Simulation summary

Formula	Space group	System	Functional	Result
Ca₃Au₄Ga₄	#71	-	r2SCAN	nearest neighbours (Au–Ga) 2.61 Å; nearest neighbours (Ca–Au) 3.05 Å; nearest neighbours (Ca–Ga) 3.14 Å
MgBe2N2	P-3m1	-	r2SCANh	calculated least direct gap 6.67 eV; density 3.11 g/cm³; energy above competing phases -97 meV/atom
(101̄1)-oriented V₅Ge₃ surface	#193	terminated by half a layer of V over Ge, V, VGe, V, Ge, 2 V and Ge	r2SCAN	work function 4.2 eV
(001)-oriented Mg₃IrCu surface	#63	d_slab = 8.9 Å	PBEsol	surface energy 1.2 J/m2